Computed values

Formula, Functional, Remark, Electron barrier [eV], Hole barrier [eV]
monoclinic MoTe2 (001) contact to cubic ZnTe (110), r²SCAN+rVV10 with HSE06 band edges, this method failed a lab check: a barrier's change between two metals on one substrate, 1.43, 0.603